Q: What does r²SCAN+rVV10 give for TmWO3(PO4) in P2_1?
A: The unit cell volume is 986.4 Å³ and the number of atoms in the cell is 80.